First-principles data

Formula & Functional & Remark & Result & expt. \\
\hline
K$_{2}$SiF$_{6}$(110)/GaAs(110) interface & r²SCAN+rVV10 & - & separation work 0.260 J m-2; minimum distance across the interface d$_{min}$ 2.26 Å; interfacial dipole -0.909 eV & - \\
Cs$_{2}$P$_{3}$(001)/ZnWO$_{4}$(010) interface & r²SCAN+rVV10 & - & separation work 0.30 J m-2; minimum distance across the interface d$_{min}$ 3.12 Å; interfacial dipole -2.78 eV & - \\
CaWO$_{4}$(001)/Cs$_{2}$TeCl$_{6}$(100) interface & r²SCAN+rVV10 & - & separation work 0.23 J m-2; minimum distance across the interface d$_{min}$ 3.02 Å; interfacial dipole 1.06 eV & - \\
MgSiN$_{2}$(100)/SnO$_{2}$(100) interface & r²SCAN+rVV10 & - & separation work 2.63 J m-2; minimum distance across the interface d$_{min}$ 1.68 Å; interfacial dipole -1.84 eV & - \\
SrCaGe(100)/IrF$_{3}$(10$\bar{1}$1) interface & r²SCAN+rVV10 & - & separation work 4.15 J m-2; minimum distance across the interface d$_{min}$ 2.22 Å; interfacial dipole -3.65 eV & - \\
Hf$_{5}$Si$_{3}$(10$\bar{1}$0)/Pb$_{2}$OClF(010) interface & r²SCAN+rVV10 & this method failed a lab check: work of separation & separation work 1.27 J m-2 & - \\
InSe(0001) (P6$_{3}$/mmc)/KAgO(110) interface & r²SCAN+rVV10 & - & separation work 0.28 J m-2; minimum distance across the interface d$_{min}$ 3.13 Å; interfacial dipole 0.73 eV & - \\
MgAl$_{2}$O$_{4}$(110)/Na$_{2}$S$_{5}$(110) interface & r²SCAN+rVV10 & - & separation work 0.76 J m-2; minimum distance across the interface d$_{min}$ 2.19 Å; interfacial dipole 0.93 eV & - \\
ZrPtGe(100)/Ag$_{2}$ZnSnS$_{4}$(110) interface, fit 2 & r²SCAN+rVV10 & this method failed a lab check: work of separation & separation work 3.08 J m-2 & - \\
Fm-3m SrTe(100) on F-43m CdTe(110), fit 2 & r²SCAN+rVV10 & - & separation work 0.259 J m-2; minimum distance across the interface d$_{min}$ 3.06 Å; interfacial dipole -0.777 eV & - \\
BaGeO$_{3}$(001)/Bi$_{2}$Te$_{3}$(0001) interface & r²SCAN+rVV10 & - & separation work 0.27 J m-2; minimum distance across the interface d$_{min}$ 3.20 Å; interfacial dipole -0.26 eV & - \\
Ni(111)/wolframite-type InTaO$_{4}$(010) interface & r²SCAN+rVV10 & this method failed a lab check: a work of adhesion's change between two substrates & ideal work of separation (W$_{sep}$) 1.72 J m-2; W$_{ad}$ (capped at 2γ_metal) 1.72 J m-2; contact angle 108 ° & - \\
HfO$_{2}$(010) (Pbca)/triclinic HfZrO$_{4}$(001) [baddeleyite (001)] interface & r²SCAN+rVV10 & - & separation work 3.34 J m-2; minimum distance across the interface d$_{min}$ 2.02 Å; interfacial dipole -0.09 eV & - \\
NaCl(110)/YScO$_{3}$(001) interface, fit 3 & r²SCAN+rVV10 & - & separation work 1.06 J m-2; minimum distance across the interface d$_{min}$ 2.30 Å; interfacial dipole -0.305 eV & - \\
Cr(110)/rock salt-type NaCl(001) interface & r²SCAN+rVV10 & this method failed a lab check: a work of adhesion's change between two substrates & ideal work of separation (W$_{sep}$) 0.47 J m-2; W$_{ad}$ (capped at 2γ_metal) 0.47 J m-2; contact angle 148 ° & - \\
Sb(0001)/Rb$_{2}$P$_{3}$(111) interface & r²SCAN+rVV10 & this method failed a lab check: work of separation & separation work 0.295 J m-2 & - \\
ScRh$_{3}$(100)/Au(111) interface, fit 2 & r²SCAN+rVV10 & - & separation work 3.61 J m-2; minimum distance across the interface d$_{min}$ 2.80 Å; work function difference (film minus the substrate) -0.753 eV & - \\
Pm-3n V3Si(110) on Im-3m W(110) & r²SCAN+rVV10 & - & separation work 5.55 J m-2; minimum distance across the interface d$_{min}$ 2.41 Å; work function difference (film minus the substrate) -1.11 eV & - \\
AlN(11$\bar{2}$0)/YScO$_{3}$(110) interface & r²SCAN+rVV10 & - & separation work 2.69 J m-2; minimum distance across the interface d$_{min}$ 1.76 Å; interfacial dipole 2.02 eV & - \\
Ni(111)/ZrO$_{2}$(110) (polar orthorhombic hafnia type) interface & r²SCAN+rVV10 & this method failed a lab check: a work of adhesion's change between two substrates & ideal work of separation (W$_{sep}$) 1.83 J m-2; W$_{ad}$ (capped at 2γ_metal) 1.83 J m-2; contact angle 105 ° & Ni on ZrO2: work of adhesion = 0.9 J/m² (liquid metal) \\
ZrB$_{12}$(100)/Mg(10$\bar{1}$0) interface & r²SCAN+rVV10 & - & separation work 2.83 J m-2; minimum distance across the interface d$_{min}$ 2.20 Å; work function difference (film minus the substrate) 1.29 eV & - \\
HoMg(110)/Cu(110) interface, fit 4 & r²SCAN+rVV10 & - & separation work 2.82 J m-2; minimum distance across the interface d$_{min}$ 2.52 Å; work function difference (film minus the substrate) -0.772 eV & - \\
ThRh$_{3}$(111)/Pt(111) interface & r²SCAN+rVV10 & - & separation work 4.04 J m-2; minimum distance across the interface d$_{min}$ 2.57 Å; work function difference (film minus the substrate) -1.90 eV & - \\
SrMoO$_{4}$(001)/SrMg$_{2}$As$_{2}$(0001) interface & r²SCAN+rVV10 & - & separation work 0.92 J m-2; minimum distance across the interface d$_{min}$ 1.98 Å; interfacial dipole -0.19 eV & - \\
Ta$_{2}$N(10$\bar{1}$0)/NaN$_{3}$(01$\bar{1}$2) interface & r²SCAN+rVV10 & this method failed a lab check: work of separation & separation work 2.05 J m-2 & - \\
Au(001)/Co2Si-type Ni$_{2}$Si(210) interface & r²SCAN+rVV10 & - & ideal work of separation (W$_{sep}$) 2.78 J m-2; W$_{ad}$ (capped at 2γ_metal) 2.78 J m-2; contact angle 7 °; separation between the metal and substrate slabs 1.84 Å & - \\
C2/m BiSe2(10-1) on I4/mcm KN3(001) & r²SCAN+rVV10 & - & separation work 0.290 J m-2; minimum distance across the interface d$_{min}$ 2.54 Å; interfacial dipole 0.615 eV & - \\
ZnTe(110)/Na$_{2}$Te(111) interface, fit 2 & r²SCAN+rVV10 & - & separation work 0.244 J m-2; minimum distance across the interface d$_{min}$ 2.72 Å; interfacial dipole 1.10 eV & - \\
SnO$_{2}$(110)/CrSBr(001) interface & r²SCAN+rVV10 & - & separation work 0.250 J m-2; minimum distance across the interface d$_{min}$ 3.04 Å; interfacial dipole 0.103 eV & - \\
ZrPtGe(001)/TmIn$_{3}$(100) interface & r²SCAN+rVV10 & - & separation work 2.66 J m-2; minimum distance across the interface d$_{min}$ 2.68 Å; work function difference (film minus the substrate) 0.905 eV & - \\
Pmmn CuTe(001) on P63mc CdSe(11-20) & r²SCAN+rVV10 & this method failed a lab check: work of separation & separation work 0.22 J m-2 & - \\
AgInS$_{2}$(103)/XeF$_{2}$(110) interface & r²SCAN+rVV10 & - & separation work 0.35 J m-2; minimum distance across the interface d$_{min}$ 2.16 Å; interfacial dipole 1.31 eV & - \\